Computed values

Na₂PdSn [F4̄3m] / r²SCAN+rVV10 / unit cell volume 315.7 Å³ / number of formula units Z 4 / volume per atom 19.73 Å³